First-principles data

When Y2MnPdO6 in P21/c is calculated with r2SCAN+U shifted to the HSE06 gap, the static refractive index n(0) is 2.74, the clamped-ion dielectric permittivity ε(∞) is 7.53, the refractive index at 589 nm is 4.83, the double refraction at long wavelengths is 0.176, the 589 nm birefringence is 1.230 and the photon energy at which the direct absorption coefficient reaches 1 μm⁻¹ is 2.00 eV.

When the largely disordered TlW/amorphous ZrO2 interface, with 7 O/nm² at the interface is calculated with r2SCAN with HSE06 band edges (remark: a learned potential made the glass; doubtful), the p-type barrier height is 3.665 eV.

When Hf3ZrSb2As2 in P-3m1 is calculated with r²SCAN, the cell volume per atom is 21.8 Å³ per atom.

When Rh2Ir in P-3m1, trigonal is calculated with r²SCAN, the density of states at the Fermi energy including spin-orbit interaction is 1.06 per eV per atom and the cohesive energy per atom with spin-orbit coupling (SOC) is 5.66 eV atom⁻¹.

We ran r2SCAN+rVV10 on a-Hf–La–Zr–O (12.7 at.% Hf, 12 at.% La, 10.6 at.% Zr and 64.7 at.% O) (remark: a learned potential made the glass) and found that its density is 7.153 g/cm^3, its elastic modulus (E) is 115.073 GPa, its mean cationic coordination number ⟨CN⟩ is 6.615, its average bond length is 2.261 Å and its formation energy is -3.742 eV atom⁻¹.

When Mn3Ru3ZnP4 in P-6m2, hexagonal is calculated with r²SCAN, the bulk elastic modulus is 169 GPa.

We ran r²SCAN on K3EuSb2O6 in P-3m1, trigonal and found that its hull distance is 0.0 meV per atom, its E_coh is 4.26 eV atom⁻¹, its density is 4.38 g/cm^3 and its spin-orbit-corrected formation energy per atom is -2.022 eV atom⁻¹.

When AgPb2IrO6 in R3, rhombohedral is calculated with r²SCAN, the density of states at the Fermi level is 0.22 per eV per atom.

When Sr3Al2TaO9 in P-3m1, trigonal is calculated with r²SCAN, the log-log slope of magnetic moment versus volume is 0.29 and the hydrostatic bulk modulus is 179 GPa.

When Sc5Mo in Cm, monoclinic is calculated with r²SCAN, the Sc 3d PDOS per atom integrated over occupied states is 1.8, the mean energy of the filled scandium 3d states measured from the Fermi level is -1.01 eV, the Mo 4d PDOS per atom integrated over occupied states is 5.7 and the mean energy of the filled molybdenum 4d states measured from the Fermi level is -1.22 eV.

When Li2Sr4Si4ON8 in P4/mnc is calculated with r²SCAN, the magnitude of the Sr quadrupole coupling constant is 38.7 MHz, the Sr NQR frequency ν_NQR (highest line) is 6.16 MHz, the Si-site Vzz is 1.37 ×10²¹ V/m², the electric field gradient asymmetry η at the silicon nucleus is 0.62, the O-site Vzz is -1.76 ×10²¹ V/m² and the electric field gradient asymmetry η at the oxygen nucleus is 0.00.

When KRbLaYTe2S2 in P2/m, monoclinic is calculated with r2SCAN+rVV10, the cell volume per atom is 33.4 Å³ per atom.

When TaSn3SSe7 in Pm is calculated with r²SCAN (remark: doubtful: it includes the strain energy of another functional's geometry), the E_form is -0.54 eV atom⁻¹.

We ran r²SCAN on LaNi4Rh in Cmmm, orthorhombic and found that its La-site Vzz is 6.95 ×10²¹ V/m², its electric field gradient asymmetry η at the lanthanum nucleus is 0.63, its magnitude of the La quadrupole coupling constant is 34.6 MHz, its La NQR frequency ν_NQR (highest line) is 7.11 MHz, its Rh-site Vzz is -8.53 ×10²¹ V/m² and its electric field gradient asymmetry η at the rhodium nucleus is 0.61.

We ran r2SCAN+rVV10 on KSrCuI4 in P2_1/m, monoclinic and found that its K-site Vzz is -0.71 ×10²¹ V/m², its electric field gradient asymmetry η at the potassium nucleus is 0.49, its magnitude of the K quadrupole coupling constant is 1.04 MHz, its K NQR frequency ν_NQR (highest line) is 0.539 MHz, its Sr-site Vzz is 4.09 ×10²¹ V/m² and its electric field gradient asymmetry η at the strontium nucleus is 0.65.

We ran MS0 on PdTeSe in P3m1, trigonal and found that its cell volume per atom is 21.7 Å³ per atom.

We ran r²SCAN on BaAg2Ga in R-3m, rhombohedral and found that its Ga 4p PDOS per atom integrated over occupied states is 3.0 and its mean energy of the filled gallium 4p states measured from the Fermi level is -2.07 eV.

When HfNb2Ge in Cmcm, orthorhombic is calculated with r²SCAN, the worst-axis resistivity scaling figure of merit ρ0 × λ is 31.6 ×10⁻¹⁶ Ω m².

When Rb3Ce2ZrS6 in C2/m, monoclinic is calculated with r2SCAN+rVV10, the average Bader volume of Rb is 27.4 Å³, the average Bader volume of Ce is 20.7 Å³, the average Bader volume of Zr is 14.3 Å³ and the average Bader volume of S is 32.2 Å³.

When O vacancy in RbMoO3(IO3) in Pna21 (site 4a at 0.06 0.52 0.97) is calculated with r2SCAN with HSE06 band edges (remark: further charges may be stable), the 0–0 transition energy for hole capture starting from charge state +1 is 2.62 eV, the structural relaxation energy after a defect of charge +1 captures a hole is 0.78 eV, the average phonon energy for hole capture in charge state +1 is 81 meV, the classical hole capture barrier (q = +1) is 1.08 eV, the vertical emission energy for radiative hole capture by the +1 state is 1.84 eV and the photoluminescence linewidth at 300 K for recombination of a valence-band hole with the defect in charge state +1 is 0.62 eV.

When Rh4PdPt3 in C2/m, monoclinic is calculated with r²SCAN, the cell volume per atom is 14.4 Å³ per atom.

We ran r2SCAN+rVV10 on K4GeSe4 in P-43n, cubic and found that its shear modulus is 10 GPa and its elastic modulus (E) is 27 GPa.

We ran r²SCAN on MgAg6Zn5 in Immm and found that its density of states at the Fermi level is 0.22 per eV per atom.

When AcCrUO6 in P-31c, trigonal is calculated with r2SCAN+U, the mean atomic spin moment of chromium including its induced spin density is 3 μ_B.